LDA gives NbTi3O8 (C2/m) a net moment of 0.00 μB/formula unit.

r2SCAN predicts that Hf8CrB18 (R-3m) has a total magnetic moment of 2.50 μB/formula unit.

r2SCAN gives Ta3Nb3BeSn2 (P-62m) a total spin moment of 0.00 μB per formula unit.

r2SCAN gives Na6O(CO3)2 (R-3) a total magnetic moment per formula unit of 0.00 μB.

r²SCANh gives CaAl2S4 (Pc) a magnetic moment of 0.00 μB/formula unit.

r2SCAN gives AcOBr (P4/nmm) a magnetic moment of 0.00 μB/formula unit.

LDA+SOC predicts that ScFe6Ge6 (P6/mmm) (remark: not the ground state) has a magnetic moment of 7.5 μB per formula unit.

r2SCAN predicts that OsSbSe (P21/c) has a total spin moment of 0.00 μB/formula unit.